formula, symmetry, functional, result
elpasolite Cs2KYF6, -, r2SCAN, mean Bader charge (Cs) 0.92 e; mean Bader charge (K) 0.89 e; mean Bader charge (Y) 2.35 e; mean Bader charge (F) -0.85 e
monoclinic Na2PaPuSe4, P2/m, r²SCAN+rVV10, mean Bader charge (Na) 0.86 e; mean Bader charge (Pa) 1.97 e; mean Bader charge (Pu) 1.59 e; mean Bader charge (Se) -1.32 e
hexagonal Y2TaB6, P6/mmm, r2SCAN, mean Bader charge (Y) 1.61 e; mean Bader charge (Ta) 1.39 e; mean Bader charge (B) -0.77 e
triclinic C32H20B2F20P2, P-1, r²SCAN+rVV10, mean Bader charge (C) 0.25 e; mean Bader charge (H) 0.04 e; mean Bader charge (B) 1.43 e; mean Bader charge (P) 0.87 e; mean Bader charge (F) -0.67 e
orthorhombic LaCu3Zn2, Cmcm, r2SCAN, mean Bader charge (La) 1.48 e; mean Bader charge (Cu) -0.45 e; mean Bader charge (Zn) -0.07 e
monoclinic Gd2Ti2O7, C2/m, r2SCAN, mean Bader charge (Gd) 2.20 e; mean Bader charge (Ti) 2.28 e; mean Bader charge (O) -1.28 e
monoclinic LiBiBr4, C2/m, r²SCAN+rVV10, mean Bader charge (Li) 0.91 e; mean Bader charge (Bi) 1.50 e; mean Bader charge (Br) -0.60 e
orthorhombic Sr3CaSn16, Imm2, r2SCAN, mean Bader charge (Sr) 1.34 e; mean Bader charge (Ca) 1.36 e; mean Bader charge (Sn) -0.34 e
hexagonal CrTa3S6, P6322, r2SCAN, mean Bader charge (Cr) 1.32 e; mean Bader charge (Ta) 1.65 e; mean Bader charge (S) -1.04 e
tetragonal SrCrNiAs2, I-4m2, r2SCAN, mean Bader charge (Sr) 1.44 e; mean Bader charge (Cr) 0.87 e; mean Bader charge (Ni) -0.02 e; mean Bader charge (As) -1.14 e
monoclinic Mg17CuAl11, Cm, r2SCAN, mean Bader charge (Mg) 1.38 e; mean Bader charge (Cu) -2.55 e; mean Bader charge (Al) -1.90 e
Sc2Ni3Zn, P63/mmc, r2SCAN, mean Bader charge (Sc) 1.49 e; mean Bader charge (Ni) -0.86 e; mean Bader charge (Zn) -0.39 e
orthorhombic Pd2PtBi, Pmma, r2SCAN, mean Bader charge (Pd) -0.16 e; mean Bader charge (Pt) -0.46 e; mean Bader charge (Bi) 0.79 e
Sm2H4S, R-3m, r2SCAN, mean Bader charge (Sm) 1.89 e; mean Bader charge (H) -0.62 e; mean Bader charge (S) -1.30 e
triclinic Cu2FeAsO6, P1, r²SCAN+U, mean Bader charge (Cu) 1.25 e; mean Bader charge (Fe) 1.94 e; mean Bader charge (As) 2.84 e; mean Bader charge (O) -1.21 e
orthorhombic NbO(AsO4), Pna21, r2SCAN, mean Bader charge (Nb) 2.99 e; mean Bader charge (As) 2.96 e; mean Bader charge (O) -1.19 e
rhombohedral Cs2Co3FeF12, R-3m, r²SCAN+U, mean Bader charge (Cs) 0.95 e; mean Bader charge (Co) 1.74 e; mean Bader charge (Fe) 2.14 e; mean Bader charge (F) -0.77 e
hexagonal Hf5CuSn3, P63/mcm, r2SCAN, mean Bader charge (Hf) 1.17 e; mean Bader charge (Cu) -1.24 e; mean Bader charge (Sn) -1.54 e
hexagonal LaAuGe, P-6m2, r2SCAN, mean Bader charge (La) 1.65 e; mean Bader charge (Au) -1.11 e; mean Bader charge (Ge) -0.54 e
monoclinic Na2PbUS4, P2/m, r2SCAN, mean Bader charge (Na) 0.87 e; mean Bader charge (Pb) 1.06 e; mean Bader charge (U) 2.11 e; mean Bader charge (S) -1.23 e
orthorhombic CaFeGaO4, Cmcm, r²SCAN+U, mean Bader charge (Ca) 1.61 e; mean Bader charge (Fe) 1.81 e; mean Bader charge (Ga) 1.89 e; mean Bader charge (O) -1.33 e
Ag2GeO4, Fddd, r2SCAN, mean Bader charge (Ag) 1.03 e; mean Bader charge (Ge) 2.40 e; mean Bader charge (O) -1.11 e
hexagonal TaCoRh, P63/mmc, r2SCAN, mean Bader charge (Ta) 1.39 e; mean Bader charge (Co) -0.54 e; mean Bader charge (Rh) -0.85 e
LiCaAlF6, P-31c, r2SCAN, mean Bader charge (Li) 0.92 e; mean Bader charge (Ca) 1.72 e; mean Bader charge (Al) 2.64 e; mean Bader charge (F) -0.88 e
orthorhombic Co2SbAs, Pmma, r2SCAN, mean Bader charge (Co) 0.01 e; mean Bader charge (Sb) 0.28 e; mean Bader charge (As) -0.31 e
orthorhombic ZrTiO4, Cmmm, r2SCAN, mean Bader charge (Zr) 2.70 e; mean Bader charge (Ti) 2.39 e; mean Bader charge (O) -1.27 e
MgAg2ZnAl, P3m1, r2SCAN, mean Bader charge (Mg) 1.57 e; mean Bader charge (Ag) -1.32 e; mean Bader charge (Zn) 0.06 e; mean Bader charge (Al) 1.02 e
Ga4Se3, Pnnm, r2SCAN, mean Bader charge (Ga) 0.62 e; mean Bader charge (Se) -0.83 e
β-Ba3Y(BO3)3, -, r2SCAN, mean Bader charge (Ba) 1.62 e; mean Bader charge (Y) 2.28 e; mean Bader charge (B) 2.39 e; mean Bader charge (O) -1.59 e
orthorhombic YBO3, Ama2, r2SCAN, mean Bader charge (Y) 2.32 e; mean Bader charge (B) 2.41 e; mean Bader charge (O) -1.57 e
tetragonal Sc2MnIn, P4/mmm, r2SCAN, mean Bader charge (Sc) 1.30 e; mean Bader charge (Mn) -1.30 e; mean Bader charge (In) -1.31 e
tetragonal MoIr5Ga4, P4/mmm, r2SCAN, mean Bader charge (Mo) 0.98 e; mean Bader charge (Ir) -0.88 e; mean Bader charge (Ga) 0.86 e